DFT results

Compound  Symmetry  Theory  Remark  Result
cementite (Fe3C)  -  r2SCAN+D3  -  total spin moment 6.90 μB per formula unit
SrBi2Te4  #166  GGA-PBE  -  magnetic moment per formula unit 0.00 μB
Li2AlBS4  #82  HSE  -  total spin moment 0.00 μB/formula unit
KAcS2  #166  HSE  -  total magnetization per formula unit 0.00 μB
half-Heusler TbNiSb  -  r²SCAN  4f moments left out  magnetic moment per formula unit 0.00 μB
Bi4GeTe7  #164  optB86b-vdW  -  net magnetic moment 0.00 μB/formula unit
RaAlSiH  #186  r2SCANh  -  total magnetic moment 0.00 μB per formula unit
CdPd3S4  #84  r2SCAN+rVV10  -  net magnetisation 0.00 μB per formula unit
UCu2Ge2  I4/mmm  r2SCAN+SOC  other calculations of this phase find no net moment  magnetic moment per formula unit 2.61 μB
Cs2BaPu2O7  #139  r2SCAN+U  -  magnetic moment 0.00 μB per formula unit
In2CoAu3Sn3  #156  vdW-DF2  not the ground state  total magnetic moment 1.67 μB per formula unit
SmTcPO  #129  r²SCAN  4f moments left out  net magnetic moment 0.00 μB per formula unit
CsNbSe3  #36  r2SCAN+rVV10  -  total spin moment 0.00 μB/formula unit
CuMn4GaSe8  #216  r²SCAN  -  total magnetic moment per formula unit 15.98 μB
AgCu3O4  #187  r²SCAN  -  net magnetisation 0.00 μB per formula unit
Tl3AgCr4O14  C2/c  r2SCAN+rVV10  -  magnetic moment 0.00 μB/formula unit